At the r2SCAN+rVV10 level, CsVI3 (P63/mmc) shows a calculated band gap of 2.14 eV.
According to PBEsol, SrZnSbF (#129) has an arithmetic mean of the Voigt and Reuss shear moduli of 10.48 GPa, a Young's modulus E in the Hill approximation of 29.42 GPa, an elastic stiffness c11 of 100.9 GPa, an elastic stiffness c12 of 32.50 GPa, an elastic stiffness c13 of 34.97 GPa and an elastic stiffness c33 of 61.15 GPa.